DFT results

When rhombohedral MnPbO3 (R-3) is calculated with mBEEF (remark: doubtful: it includes the strain energy of another functional's geometry), the E_form is -1.81 eV atom⁻¹.
We ran HSE06 on trigonal BaZn2N2 (P-3m1) and found that its E_form is -0.17 eV atom⁻¹.
When tetragonal Ca3Ag2Si (P4/mmm) is calculated with PBEsol, the E_form is -0.32 eV atom⁻¹.
When monoclinic Ca2AtCl3 (C2/m) is calculated with r2SCAN+rVV10, the E_form is -2.46 eV atom⁻¹.
When cubic SrAl2Y (Fm-3m) is calculated with PET-OMat-S (machine-learned potential), the E_form is -0.18 eV atom⁻¹.
We ran PBEsol on rhombohedral CoNiO3 (R-3) and found that its E_form is -1.02 eV atom⁻¹.
We ran AM05 on cubic Y6InBiO2 (Fm-3m) (remark: doubtful: it includes the strain energy of another functional's geometry) and found that its E_form is -1.43 eV atom⁻¹.
We ran r2SCAN on hexagonal Dy3NiAl3Ge2 (P-62m) and found that its E_form is -0.82 eV atom⁻¹.
When tetragonal Ra2MnNbO6 (I4/mmm) is calculated with r2SCAN+U, the E_form is -2.90 eV atom⁻¹.
We ran MS1 on orthorhombic BaBiO2I (Cmcm) (remark: doubtful: it includes the strain energy of another functional's geometry) and found that its E_form is -1.92 eV atom⁻¹.
When CdZn3S3Se (Amm2) is calculated with PBEsol, the E_form is -0.69 eV atom⁻¹.
We ran r2SCAN on SrIn2F6 (C2/c) and found that its E_form is -3.01 eV atom⁻¹.
When tetragonal MnFeHfGa2 (I-4m2) is calculated with PET-OMat-S (machine-learned potential), the E_form is -0.19 eV atom⁻¹.
We ran r2SCAN+U on triclinic Mn8Sb16O33 (P1) and found that its E_form is -1.65 eV atom⁻¹.
When tetragonal LaNbMnGe2 (I-4m2) is calculated with r2SCAN, the E_form is -0.59 eV atom⁻¹.
We ran rMS-RPBEl on ZrRu2SiGe (P4/mmm) (1 + 1 superlattice) (remark: doubtful: it includes the strain energy of another functional's geometry) and found that its E_form is -0.65 eV atom⁻¹.
We ran vdW-DF2 on trigonal Ta2SnS2Se4 (P3m1) and found that its E_form is -0.52 eV atom⁻¹.
We ran r2SCAN+rVV10 on orthorhombic Mn3FeGe2 (Amm2) (spin-unpolarized) and found that its E_form is 0.43 eV atom⁻¹.
When monoclinic MgZnAl3 (P21/m) is calculated with r2SCAN, the E_form is 0.05 eV atom⁻¹.
When tetragonal Cu3AsTe4 (I-42m) is calculated with r2SCAN, the E_form is -0.07 eV atom⁻¹.
We ran PBEsol on monoclinic ordered PbSe0.25S0.5Te0.25 (C2/m) and found that its E_form is -0.49 eV atom⁻¹.
When trigonal ordered WTe0.5Se1.5 (P3m1) is calculated with r2SCAN+rVV10, the E_form is -0.46 eV atom⁻¹.
We ran r2SCAN+U on hexagonal Cs5CaNi4F15 (P63/mmc) and found that its E_form is -2.86 eV atom⁻¹.
When Cs2HgO2 (I4/mmm) is calculated with r2SCAN+rVV10, the E_form is -1.20 eV atom⁻¹.
We ran r2SCAN+D3(BJ)-ATM on Nb4Pd3 (P6/mmm) and found that its E_form is -0.21 eV atom⁻¹.
When tetragonal Na3CuO3 (P42/mnm) is calculated with r2SCAN, the E_form is -1.29 eV atom⁻¹.
When tetragonal Mg3BeN2O (P4/mmm) is calculated with LAK, the E_form is -1.48 eV atom⁻¹.
When HfIrGa5 (P4/mmm) is calculated with rVV10 (remark: doubtful: it includes the strain energy of another functional's geometry), the E_form is -0.31 eV atom⁻¹.
When orthorhombic SrMnGeO5 (Pnnm) is calculated with r2SCAN+U, the E_form is -2.22 eV atom⁻¹.
When Pr2Be2SiO7 (P-421m) is calculated with r2SCAN, the E_form is -3.35 eV atom⁻¹.
When Ba10Al3Ge7 (P63/mcm) is calculated with r2SCAN, the E_form is -0.63 eV atom⁻¹.
We ran r2SCAN on cubic HfMnRhFe (F-43m) and found that its E_form is -0.36 eV atom⁻¹.